Calculated properties

At the hybrid DFT (HSE06) level, RbOsO4F [C2/m] shows a calculated band gap of 4.22 eV.
According to r2SCAN+rVV10 with HSE06 band edges, Sb2S3(100)/Bi2Te3(0001) has a valence band lineup (Sb2S3 measured from Bi2Te3) of -0.325 eV and a conduction band lineup (Sb2S3 measured from Bi2Te3) of 1.20 eV.
At the DFT (r2SCAN) level, Ga3In2O12Y3 [Ia-3d] shows an electron DOS effective mass of 0.34 m0, an effective conduction band density of states (300 K) of 5e+18 per cm³, an energy difference between the first and second conduction bands of 1.42 eV, a mh* of 4.8 m0, a valence-band density-of-states effective mass of 7.4 m0 and a NV (300 K) of 5e+20 per cm³.
According to PET-OMAD-S+D3(BJ) (machine-learned potential), AuNaSe [F-43m] has a lowest Γ-point phonon frequency excluding acoustic modes (imaginary reported as negative) of 40.10 cm^-1.